Computed values

Q: What does GGA-PBEsol give for ordered Si₁.₅Ge₀.₅C₃ (space group Cm) (biaxially strained by -0.75% in the (100) plane)?
A: The strain energy is 1.736 meV atom⁻¹ and the avg. in-plane stress (+ = tension) is -3.740 GPa.

Task: estimate the PET-OMAD-S+D3(BJ) (machine-learned potential) result for Al₂Se₃S₂ (space group Cm) (uniaxial strain ∥ [010]: +2%).
Answer: strain energy 2.925 meV atom⁻¹ and uniaxial stress σ (positive in tension) 2.231 GPa

Task: estimate the r²SCAN result for Ge₂Bi₂Te₅ (space group Cm) (+1.6% (100) biaxial strain, out-of-plane dimension fixed).
Answer: strain energy 4.152 meV atom⁻¹ and avg. in-plane stress (+ = tension) 1.264 GPa